First-principles data

Formula; Symmetry; Case; Functional; Remark; Result
Co2Ge3O8; C2/m; (100) surface, 14.3 Å film; DFT-HSE06; -; E_vac − E_CBM 2.25 eV
LiCr2TiSe6; P-3m1; -; r2SCAN+rVV10; -; "PDOS(E_F) of chromium 3d orbitals per eV per atom of Cr 0.34; PDOS(E_F) of titanium 3d orbitals per eV per atom of Ti 0.10; PDOS(E_F) of selenium 4p orbitals per eV per atom of Se 0.35"
Ga3AlPAs3; R3m; at 2 GPa; DFT-r2SCAN; -; lowest optical-branch frequency at the BZ center (negative for an imaginary mode) 53.29 1/cm
LiCu5Br6; P3m1; -; r2SCAN+rVV10; -; valence-band hole effective mass within the ab plane 1.4 m0
PdSi64; P-43m; -; DFT-r2SCAN; -; "shear modulus μ 63 GPa; E-modulus 156 GPa"
Pb(OH)Cl; C2/m; C on O's site; r2SCAN+rVV10 with HSE06 band edges; -; "E(+1/0) - E_VBM 2.13 eV; E_CBM - E(+1/0) 1.66 eV; E(0/-1) - E_VBM 2.21 eV; E_CBM - E(0/-1) 1.57 eV; E(-1/-2) - E_VBM 2.49 eV; E_CBM - E(-1/-2) 1.29 eV"
Y6Ru5Cu; Cmmm; -; DFT-r2SCAN; -; "hyperbolic spectral bandwidth Δ(ħω) 0.00 eV; mean imaginary part of the interband dielectric function from 800 to 2500 nm 32"
Y6Mg23Te; Fm-3m; -; DFT-r2SCAN; -; "C11 60.9 GPa; C12 36.6 GPa; C44 35.2 GPa"
Mo3IrPt2; P4/mmm; -; DFT-HSE06; doubtful: it includes the strain energy of another functional's geometry; enthalpy of formation -0.32 eV/atom
Pr9Ga4; I4/m; -; DFT-r2SCAN; -; number of interstitial electrons per formula unit 0.08
LiAlSi2O6; C222; neutral O monovacancy (2-fold site), 40-atom cell, chemical potentials of the pure elements; SevenNet-l3i5 (machine-learned potential); -; defect formation energy 5.94 eV
Ba4In2Te2Se5; P4/mbm; Ba vacancy, site 4g at 0.15 0.66 0, in the growth that favours it most; r2SCAN+rVV10 with HSE06 band edges; further charges may be stable; defect formation energy E^f for a mid-gap Fermi level 0.62 eV
SnV2O6; C2/m; -; DFT-r2SCAN; -; density of states at the Fermi energy including spin-orbit interaction 0.19 per eV per atom
RbLi3Cd4F12; Im-3; -; DFT-r2SCAN; -; "asymmetry parameter of the electric field gradient at Cd 0.00; electric field gradient (EFG) V_zz at fluorine nuclei 6.34 ×10²¹ V/m²; asymmetry parameter of the electric field gradient at F 0.70"
FeP4O12; Pnma; -; r2SCAN+U; -; cell volume per atom 12.7 Å³ per atom
CoAl4; R-3m; -; LAK; -; "density of electronic states g(E) within roughly 0.2 eV on either side of the Fermi level 0.396 states/eV per atom; spin polarisation in the vicinity of the Fermi level -20.20 %; highest spin moment of any atom 1.325 Bohr magnetons"